Calculated properties

| compound | space group | method | coefficient of the T-linear term in the electronic heat capacity [mJ/(mol K²)] |
|---|---|---|---|
| HfVS2Se2 | P2/m | PBEsol+DMFT | 27.552 |